First-principles data

We ran r2SCAN meta-GGA on LiGd4AuO8 (space group Cmmm) and found that its average QTAIM atomic volume of Li is 3.2 Å^3, its average QTAIM atomic volume of Gd is 14.3 Å^3, its average QTAIM atomic volume of Au is 17.0 Å^3 and its average QTAIM atomic volume of O is 13.2 Å^3.

When PtC10N2H10Cl2 (space group P-1) is calculated with r²SCAN+rVV10, the energy above hull (E_hull) is 236 meV/atom, the energy of cohesion is 4.88 eV per atom, the crystal density is 2.57 g/cm^3 and the ΔEf with SOC is -0.127 eV per atom.

When RbUO₂(NO₃)₃ (space group R3̄c, rhombohedral) is calculated with r2SCAN meta-GGA, the static dielectric constant ε0 is 4.6.

When AlMoO₄ (space group Cmmm, orthorhombic) is calculated with r²SCAN+U, the electron effective mass is 3.70 m_0.